Computed values

cubic PaCs2Cl6 (Fm-3m, No. 225) by r²SCAN+rVV10 (remark: the magnetic order is undecided) -> total spin moment 1.00 μB/formula unit
monoclinic MnCu2SiS3Te (Cm, No. 8) by HISS (remark: not the ground state) -> total spin moment 5.00 μB/formula unit
monoclinic Ta4N (C2/c, No. 15) by r²SCAN -> total spin moment 0.00 μB/formula unit
monoclinic SbBO3 (Pc, No. 7) by r²SCAN+D4 -> total spin moment 0.00 μB/formula unit
hexagonal PtVSe2Te2 (P-6m2, No. 187) by LDA -> total spin moment 0.14 μB/formula unit
tetragonal RuO2 (P4_2/mnm, No. 136) by r²SCAN0 (remark: in its own antiferromagnetic order) -> total spin moment 0.00 μB/formula unit
RbMnSb (P4/nmm) by PBE -> total spin moment 0.00 μB/formula unit
Sr6C (C2/m) by r²SCAN (remark: the magnetic order is undecided) -> total spin moment 0.45 μB/formula unit
FeCr2Se4 (C2/m) by PBEsol+SOC (remark: other calculations of this phase find no net moment) -> total spin moment 9.22 μB/formula unit
RbTl4Br5 (P3m1) by r²SCAN -> total spin moment 0.00 μB/formula unit
cubic GaAsCl8 (F-43m, No. 216) by r²SCAN+D4 -> total spin moment 0.00 μB/formula unit
tetragonal K2Hf2CBi2 (I4/mmm, No. 139) by LDA -> total spin moment 0.00 μB/formula unit
triclinic As2Se2S (P1, No. 1) by HSE06+D3 -> total spin moment 0.00 μB/formula unit
ZnAl2GeN4 (Pmn21) by HSE06 -> total spin moment 0.00 μB/formula unit
tetragonal Rb8O2Br6 (I4/mmm, No. 139) by r²SCAN+rVV10 -> total spin moment 0.00 μB/formula unit
orthorhombic CuNb (Cmcm, No. 63) by r²SCAN+rVV10 -> total spin moment 0.00 μB/formula unit
rhombohedral LaCa3P3 (R3c, No. 161) by r²SCAN -> total spin moment 0.00 μB/formula unit
tetragonal Sn2RhBaSb (I4mm, No. 107) by r²SCAN -> total spin moment 0.00 μB/formula unit
orthorhombic Al4Zn2Au3Pd3 (Immm, No. 71) by r²SCAN -> total spin moment 0.00 μB/formula unit
Cu2Sc3GaO8 (R-3m) by r²SCAN (remark: another spin order may be lower) -> total spin moment 2.00 μB/formula unit
orthorhombic AlCo3Fe2 (Cmmm, No. 65) by r²SCAN -> total spin moment 10.00 μB/formula unit
hexagonal Co3V (P6_3/mmc, No. 194) by OFR2 -> total spin moment 0.00 μB/formula unit
TaWB (Fmmm) by r²SCAN -> total spin moment 0.00 μB/formula unit
monoclinic TaSnO3F (Cc, No. 9) by r²SCAN -> total spin moment 0.00 μB/formula unit
monoclinic RbO3 (P2_1, No. 4) by r²SCAN (remark: the magnetic order is undecided) -> total spin moment 1.0 μB/formula unit
tetragonal InPd2Pu2 (P4/mbm, No. 127) by PBEsol+D3(BJ) (remark: not the ground state) -> total spin moment 10.73 μB/formula unit
Ni8CuAu (C2/m) by PBEsol (remark: doubtful: it relaxed to a cell whose proportions differ from the given one's by over 8%; another spin order may be lower) -> total spin moment 4.37 μB/formula unit
trigonal CrCaKF6 (P321, No. 150) by PBE+U (remark: another spin order may be lower) -> total spin moment 3.00 μB/formula unit
LaGaSe2 (Pm) by r²SCAN -> total spin moment 0.00 μB/formula unit
Bi8TiF6 (P4212) by r²SCAN -> total spin moment 0.00 μB/formula unit
HfMnFe6Al4 (C2/m) by optB86b-vdW+SOC (remark: another spin order may be lower) -> total spin moment 3.82 μB/formula unit
triclinic NiCu3Cs4As4 (P1, No. 1) by HSE06 (remark: another spin order may be lower) -> total spin moment 1.39 μB/formula unit